DFT (r2SCAN) predicts that monoclinic TaV6Mo2 in C2/m, No. 12 has a stiffness coefficient c44 of 36.3 GPa, a stiffness coefficient c55 of 53.2 GPa, a stiffness coefficient c66 of 38.9 GPa, a stiffness coefficient c15 of 26.9 GPa, a stiffness coefficient c25 of 2.3 GPa and a stiffness coefficient c35 of -21.4 GPa.

DFT (r2SCAN) gives Li2ZnSiO4 in P21/c a stiffness coefficient c46 of 1.0 GPa.

DFT (r2SCAN) predicts that tetragonal Co2Si3P in P-4m2, No. 115 has a stiffness coefficient c11 of 282 GPa, a stiffness coefficient c12 of 107 GPa, a stiffness coefficient c13 of 148 GPa, a stiffness coefficient c33 of 232 GPa, a stiffness coefficient c44 of 88.6 GPa and a stiffness coefficient c66 of 41.5 GPa.

DFT (r2SCAN) predicts that orthorhombic Na2Cu(OH)4 in Pna21, No. 33 has a stiffness coefficient c11 of 68.2 GPa, a stiffness coefficient c12 of 26.3 GPa, a stiffness coefficient c13 of 20.5 GPa, a stiffness coefficient c22 of 64.1 GPa, a stiffness coefficient c23 of 21.4 GPa and a stiffness coefficient c33 of 101 GPa.

r²SCAN+U gives rhombohedral FeInF6 in R-3, No. 148 a stiffness coefficient c11 of 52.3 GPa, a stiffness coefficient c12 of -15.3 GPa, a stiffness coefficient c13 of 24.0 GPa, a stiffness coefficient c33 of 86.4 GPa, a stiffness coefficient c44 of 49.0 GPa and a stiffness coefficient c14 of -23.3 GPa.

DFT (r2SCAN) gives orthorhombic Bi2SiO5 in Cmc21, No. 36 a stiffness coefficient c44 of 48.3 GPa, a stiffness coefficient c55 of 43.6 GPa and a stiffness coefficient c66 of 62.2 GPa.

DFT (r2SCAN) gives Dy3CuGeS7 in P63 a stiffness coefficient c11 of 134 GPa, a stiffness coefficient c12 of 43.0 GPa, a stiffness coefficient c13 of 56.3 GPa, a stiffness coefficient c33 of 66.2 GPa and a stiffness coefficient c44 of 41.1 GPa.

DFT (r2SCAN) predicts that ScHfNiRh in F-43m has a stiffness coefficient c11 of 209 GPa, a stiffness coefficient c12 of 127 GPa and a stiffness coefficient c44 of 54.7 GPa.

DFT (r2SCAN) gives Hf2ZrPtAu2Al3 in Amm2 a stiffness coefficient c44 of 68.7 GPa, a stiffness coefficient c55 of 105 GPa and a stiffness coefficient c66 of 104 GPa.

r²SCAN+rVV10 gives Se2S in P1 a stiffness coefficient c11 of 18.3 GPa, a stiffness coefficient c12 of 7.1 GPa, a stiffness coefficient c13 of 7.2 GPa, a stiffness coefficient c22 of 24.3 GPa, a stiffness coefficient c23 of 8.2 GPa and a stiffness coefficient c33 of 18.8 GPa.

DFT (r2SCAN) predicts that Li2GeF6 in P321 has a stiffness coefficient c11 of 100 GPa, a stiffness coefficient c12 of 35.6 GPa, a stiffness coefficient c13 of 27.4 GPa, a stiffness coefficient c33 of 75.3 GPa, a stiffness coefficient c44 of 24.6 GPa and a stiffness coefficient c14 of 1.2 GPa.

r²SCAN+rVV10 and r²SCAN gives monoclinic ordered AgInTe1.5S0.5 in C2, No. 5 a stiffness coefficient c44 of 18.3 GPa, a stiffness coefficient c55 of 12.1 GPa, a stiffness coefficient c66 of 21.4 GPa, a stiffness coefficient c15 of -6.2 GPa, a stiffness coefficient c25 of 1.1 GPa and a stiffness coefficient c35 of 4.5 GPa.

DFT (r2SCAN) gives monoclinic Ag2Hg2Te3O12 in P21/c, No. 14 a stiffness coefficient c44 of 12.4 GPa, a stiffness coefficient c55 of 34.6 GPa, a stiffness coefficient c66 of 38.4 GPa, a stiffness coefficient c15 of 15.2 GPa, a stiffness coefficient c25 of 18.0 GPa and a stiffness coefficient c35 of 8.8 GPa.

DFT (r2SCAN) predicts that monoclinic La3Pd2Ge4 in C2/m, No. 12 has a stiffness coefficient c11 of 127 GPa, a stiffness coefficient c12 of 72.0 GPa, a stiffness coefficient c13 of 54.6 GPa, a stiffness coefficient c22 of 137 GPa, a stiffness coefficient c23 of 71.1 GPa and a stiffness coefficient c33 of 135 GPa.

DFT (r2SCAN) gives CuZn5 in Amm2 a stiffness coefficient c11 of 193 GPa, a stiffness coefficient c12 of 79.1 GPa, a stiffness coefficient c13 of 73.3 GPa, a stiffness coefficient c22 of 158 GPa, a stiffness coefficient c23 of 72.7 GPa and a stiffness coefficient c33 of 167 GPa.

DFT (r2SCAN) gives monoclinic La2ZnIn3 in Cm, No. 8 a stiffness coefficient c46 of 0.1 GPa.

r²SCAN+rVV10 gives monoclinic Y6NiTe5 in C2/m, No. 12 a stiffness coefficient c46 of 10.2 GPa.

DFT (r2SCAN) gives tetragonal CaRhGe in P4/nmm, No. 129 a stiffness coefficient c11 of 157 GPa, a stiffness coefficient c12 of 56.9 GPa, a stiffness coefficient c13 of 46.3 GPa, a stiffness coefficient c33 of 89.0 GPa, a stiffness coefficient c44 of 40.1 GPa and a stiffness coefficient c66 of 84.2 GPa.

DFT (r2SCAN) gives cubic NiHg4 in Im-3m, No. 229 a stiffness coefficient c11 of 109 GPa, a stiffness coefficient c12 of 47.6 GPa and a stiffness coefficient c44 of 36.1 GPa.

r²SCAN+rVV10 predicts that tetragonal Ba8Bi5As in I-4, No. 82 has a stiffness coefficient c16 of -2.4 GPa.

DFT (r2SCAN) predicts that post-perovskite CaPtO3 has a stiffness coefficient c11 of 373 GPa, a stiffness coefficient c12 of 102 GPa, a stiffness coefficient c13 of 69.2 GPa, a stiffness coefficient c22 of 230 GPa, a stiffness coefficient c23 of 130 GPa and a stiffness coefficient c33 of 336 GPa.

DFT (r2SCAN) predicts that tetragonal TiRhPtIn in I-4m2, No. 119 has a stiffness coefficient c11 of 240 GPa, a stiffness coefficient c12 of 178 GPa, a stiffness coefficient c13 of 156 GPa, a stiffness coefficient c33 of 305 GPa, a stiffness coefficient c44 of 86.1 GPa and a stiffness coefficient c66 of 137 GPa.

DFT (r2SCAN) gives orthorhombic Mg6ZnGa5 in Cmmm, No. 65 a stiffness coefficient c11 of 97.3 GPa, a stiffness coefficient c12 of 24.5 GPa, a stiffness coefficient c13 of 40.7 GPa, a stiffness coefficient c22 of 96.2 GPa, a stiffness coefficient c23 of 40.8 GPa and a stiffness coefficient c33 of 96.6 GPa.

r²SCAN+rVV10 gives monoclinic C13H9BF2N2O in Cc, No. 9 a stiffness coefficient c46 of 3.4 GPa.

DFT (r2SCAN) predicts that cubic Ba2ErRuO6 in Fm-3m, No. 225 has a stiffness coefficient c11 of 312 GPa, a stiffness coefficient c12 of 75.4 GPa and a stiffness coefficient c44 of 74.3 GPa.

DFT (r2SCAN) gives Sr2Ca(BO3)2 in C2/m a stiffness coefficient c11 of 226 GPa, a stiffness coefficient c12 of 51.7 GPa, a stiffness coefficient c13 of 60.7 GPa, a stiffness coefficient c22 of 216 GPa, a stiffness coefficient c23 of 60.9 GPa and a stiffness coefficient c33 of 128 GPa.

DFT (r2SCAN) gives DyAuGe in P63mc a stiffness coefficient c11 of 189 GPa, a stiffness coefficient c12 of 98.5 GPa, a stiffness coefficient c13 of 66.7 GPa, a stiffness coefficient c33 of 127 GPa and a stiffness coefficient c44 of 61.4 GPa.

DFT (r2SCAN) predicts that orthorhombic In2Ga3P3S3 in Pmm2, No. 25 has a stiffness coefficient c44 of 30.4 GPa, a stiffness coefficient c55 of 44.4 GPa and a stiffness coefficient c66 of 10.6 GPa.

r²SCAN+rVV10 gives cubic AgBi5S8 in F-43m, No. 216 a stiffness coefficient c11 of 67.8 GPa, a stiffness coefficient c12 of 53.1 GPa and a stiffness coefficient c44 of 8.7 GPa.

DFT (r2SCAN) predicts that Pd5GaAs in P4/mmm has a stiffness coefficient c11 of 232 GPa, a stiffness coefficient c12 of 143 GPa, a stiffness coefficient c13 of 132 GPa, a stiffness coefficient c33 of 242 GPa, a stiffness coefficient c44 of 77.0 GPa and a stiffness coefficient c66 of 82.5 GPa.

r²SCAN+U gives triclinic Fe14O15 in P-1, No. 2 a stiffness coefficient c45 of -0.6 GPa, a stiffness coefficient c46 of -1.8 GPa and a stiffness coefficient c56 of -0.9 GPa.

DFT (r2SCAN) gives SrLa2Mg3 in P4/mmm a stiffness coefficient c11 of 39.9 GPa, a stiffness coefficient c12 of 26.4 GPa, a stiffness coefficient c13 of 21.3 GPa, a stiffness coefficient c33 of 41.0 GPa, a stiffness coefficient c44 of 28.1 GPa and a stiffness coefficient c66 of 31.8 GPa.